First-principles data

Formula  Symmetry  Theory  Result
orthorhombic BaSi$_{2}$B$_{2}$O$_{8}$  #62  DFT (r2SCAN)  Ba root mean square displacement (1D RMSD) at 0 K 0.037 angstrom; Si root mean square displacement (1D RMSD) at 0 K 0.039 angstrom; B root mean square displacement (1D RMSD) at 0 K 0.050 angstrom; O root mean square displacement (1D RMSD) at 0 K 0.055 angstrom
trigonal CaMg$_{2}$N$_{2}$ (calcium magnesium nitride)  #164  DFT (r2SCAN)  Ca root mean square displacement (1D RMSD) at 0 K 0.048 angstrom; Mg root mean square displacement (1D RMSD) at 0 K 0.049 angstrom; N root mean square displacement (1D RMSD) at 0 K 0.056 angstrom
Na2LiGaAs2  Cmce  DFT (r2SCAN)  Na root mean square displacement (1D RMSD) at 0 K 0.075 angstrom; Li root mean square displacement (1D RMSD) at 0 K 0.088 angstrom; Ga root mean square displacement (1D RMSD) at 0 K 0.044 angstrom; As root mean square displacement (1D RMSD) at 0 K 0.044 angstrom
Sc3GaO6  R-3  DFT (r2SCAN)  Sc root mean square displacement (1D RMSD) at 0 K 0.039 angstrom; Ga root mean square displacement (1D RMSD) at 0 K 0.035 angstrom; O root mean square displacement (1D RMSD) at 0 K 0.053 angstrom
beta-MnS  F-43m  DFT (r2SCAN)  Mn root mean square displacement (1D RMSD) at 0 K 0.052 angstrom; S root mean square displacement (1D RMSD) at 0 K 0.055 angstrom
ZrSnS3  Pnma  r2SCAN+rVV10  Zr root mean square displacement (1D RMSD) at 0 K 0.041 angstrom; Sn root mean square displacement (1D RMSD) at 0 K 0.047 angstrom; S root mean square displacement (1D RMSD) at 0 K 0.052 angstrom
2H-niobium(IV) sulfide  -  r2SCAN+rVV10  Nb root mean square displacement (1D RMSD) at 0 K 0.036 angstrom; S root mean square displacement (1D RMSD) at 0 K 0.048 angstrom
Ag2ZnSnTe4  I-4  r2SCAN+rVV10  Ag root mean square displacement (1D RMSD) at 0 K 0.054 angstrom; Zn root mean square displacement (1D RMSD) at 0 K 0.052 angstrom; Sn root mean square displacement (1D RMSD) at 0 K 0.041 angstrom; Te root mean square displacement (1D RMSD) at 0 K 0.043 angstrom
monoclinic MgCoP$_{4}$O$_{12}$  #15  r2SCAN+U  Mg root mean square displacement (1D RMSD) at 0 K 0.051 angstrom; Co root mean square displacement (1D RMSD) at 0 K 0.041 angstrom; P root mean square displacement (1D RMSD) at 0 K 0.040 angstrom; O root mean square displacement (1D RMSD) at 0 K 0.059 angstrom
monoclinic LaMoO$_{4}$  #15  r2SCAN+U  La root mean square displacement (1D RMSD) at 0 K 0.033 angstrom; Mo root mean square displacement (1D RMSD) at 0 K 0.033 angstrom; O root mean square displacement (1D RMSD) at 0 K 0.059 angstrom
Cs2La2CeS6  C2/m  r2SCAN+rVV10  Cs root mean square displacement (1D RMSD) at 0 K 0.050 angstrom; La root mean square displacement (1D RMSD) at 0 K 0.039 angstrom; Ce root mean square displacement (1D RMSD) at 0 K 0.036 angstrom; S root mean square displacement (1D RMSD) at 0 K 0.056 angstrom
rock-salt YP  Fm-3m  DFT (r2SCAN)  Y root mean square displacement (1D RMSD) at 0 K 0.037 angstrom; P root mean square displacement (1D RMSD) at 0 K 0.048 angstrom
tetragonal MnAlSi  #107  DFT (r2SCAN)  Mn root mean square displacement (1D RMSD) at 0 K 0.034 angstrom; Al root mean square displacement (1D RMSD) at 0 K 0.046 angstrom; Si root mean square displacement (1D RMSD) at 0 K 0.045 angstrom
monoclinic Sc$_{2}$Ti$_{4}$O$_{9}$  #9  r2SCAN+U  Sc root mean square displacement (1D RMSD) at 0 K 0.040 angstrom; Ti root mean square displacement (1D RMSD) at 0 K 0.039 angstrom; O root mean square displacement (1D RMSD) at 0 K 0.054 angstrom
PrCu2Si2  I4/mmm  DFT (r2SCAN)  Pr root mean square displacement (1D RMSD) at 0 K 0.032 angstrom; Cu root mean square displacement (1D RMSD) at 0 K 0.045 angstrom; Si root mean square displacement (1D RMSD) at 0 K 0.048 angstrom
BaSi2As2  P42mc  r2SCAN+rVV10  Ba root mean square displacement (1D RMSD) at 0 K 0.042 angstrom; Si root mean square displacement (1D RMSD) at 0 K 0.049 angstrom; As root mean square displacement (1D RMSD) at 0 K 0.043 angstrom
orthorhombic TlMo$_{2}$O$_{2}$Cl$_{7}$  #59  r2SCAN+U+rVV10  Tl root mean square displacement (1D RMSD) at 0 K 0.052 angstrom; Mo root mean square displacement (1D RMSD) at 0 K 0.043 angstrom; O root mean square displacement (1D RMSD) at 0 K 0.075 angstrom; Cl root mean square displacement (1D RMSD) at 0 K 0.064 angstrom
monoclinic Na$_{2}$Tl$_{2}$B$_{10}$O$_{17}$  #15  DFT (r2SCAN)  Na root mean square displacement (1D RMSD) at 0 K 0.069 angstrom; Tl root mean square displacement (1D RMSD) at 0 K 0.050 angstrom; B root mean square displacement (1D RMSD) at 0 K 0.055 angstrom; O root mean square displacement (1D RMSD) at 0 K 0.062 angstrom
triclinic V$_{2}$Si$_{4}$O$_{11}$  #2  r2SCAN+U  V root mean square displacement (1D RMSD) at 0 K 0.040 angstrom; Si root mean square displacement (1D RMSD) at 0 K 0.041 angstrom; O root mean square displacement (1D RMSD) at 0 K 0.057 angstrom
BiIrTe  P213  DFT (r2SCAN)  Bi root mean square displacement (1D RMSD) at 0 K 0.028 angstrom; Ir root mean square displacement (1D RMSD) at 0 K 0.028 angstrom; Te root mean square displacement (1D RMSD) at 0 K 0.031 angstrom
orthorhombic neodymium borate  -  DFT (r2SCAN)  Nd root mean square displacement (1D RMSD) at 0 K 0.032 angstrom; B root mean square displacement (1D RMSD) at 0 K 0.052 angstrom; O root mean square displacement (1D RMSD) at 0 K 0.058 angstrom
rhombohedral K$_{3}$Tl$_{5}$Br$_{8}$  #166  r2SCAN+rVV10  K root mean square displacement (1D RMSD) at 0 K 0.068 angstrom; Tl root mean square displacement (1D RMSD) at 0 K 0.049 angstrom; Br root mean square displacement (1D RMSD) at 0 K 0.060 angstrom
rhombohedral TlPrTe$_{2}$  #166  r2SCAN+rVV10  Tl root mean square displacement (1D RMSD) at 0 K 0.045 angstrom; Pr root mean square displacement (1D RMSD) at 0 K 0.039 angstrom; Te root mean square displacement (1D RMSD) at 0 K 0.041 angstrom
MgGaF5  C2221  DFT (r2SCAN)  Mg root mean square displacement (1D RMSD) at 0 K 0.050 angstrom; Ga root mean square displacement (1D RMSD) at 0 K 0.038 angstrom; F root mean square displacement (1D RMSD) at 0 K 0.059 angstrom
hexagonal YPtP  #187  DFT (r2SCAN)  Y root mean square displacement (1D RMSD) at 0 K 0.040 angstrom; Pt root mean square displacement (1D RMSD) at 0 K 0.032 angstrom; P root mean square displacement (1D RMSD) at 0 K 0.049 angstrom
hexagonal CsCoCl$_{3}$ (cesium trichlorocobaltate(II))  #194  r2SCAN+U+rVV10  Cs root mean square displacement (1D RMSD) at 0 K 0.050 angstrom; Co root mean square displacement (1D RMSD) at 0 K 0.050 angstrom; Cl root mean square displacement (1D RMSD) at 0 K 0.060 angstrom
rhombohedral GeSe (germanium(II) selenide)  #166  r2SCAN+rVV10  Ge root mean square displacement (1D RMSD) at 0 K 0.047 angstrom; Se root mean square displacement (1D RMSD) at 0 K 0.045 angstrom
rhombohedral CsRb$_{2}$Au$_{3}$Sb$_{2}$  #166  r2SCAN+rVV10  Cs root mean square displacement (1D RMSD) at 0 K 0.054 angstrom; Rb root mean square displacement (1D RMSD) at 0 K 0.054 angstrom; Au root mean square displacement (1D RMSD) at 0 K 0.048 angstrom; Sb root mean square displacement (1D RMSD) at 0 K 0.043 angstrom
orthorhombic Ca$_{2}$MgBi$_{2}$  #36  r2SCAN+rVV10  Ca root mean square displacement (1D RMSD) at 0 K 0.059 angstrom; Mg root mean square displacement (1D RMSD) at 0 K 0.062 angstrom; Bi root mean square displacement (1D RMSD) at 0 K 0.038 angstrom
orthorhombic KBeF$_{3}$ (potassium trifluoroberyllate)  #19  DFT (r2SCAN)  K root mean square displacement (1D RMSD) at 0 K 0.065 angstrom; Be root mean square displacement (1D RMSD) at 0 K 0.066 angstrom; F root mean square displacement (1D RMSD) at 0 K 0.073 angstrom
tetragonal AgCuIn$_{2}$Te$_{4}$  #121  r2SCAN+rVV10  Ag root mean square displacement (1D RMSD) at 0 K 0.053 angstrom; Cu root mean square displacement (1D RMSD) at 0 K 0.054 angstrom; In root mean square displacement (1D RMSD) at 0 K 0.044 angstrom; Te root mean square displacement (1D RMSD) at 0 K 0.041 angstrom
zinc aluminate spinel  -  DFT (r2SCAN)  Zn root mean square displacement (1D RMSD) at 0 K 0.038 angstrom; Al root mean square displacement (1D RMSD) at 0 K 0.042 angstrom; O root mean square displacement (1D RMSD) at 0 K 0.048 angstrom